GGA-PBEsol predicts that the Rh-Pt compound RhPt2 (space group No. 164) has a S(298.15 K) of 113.40 J/(mol K).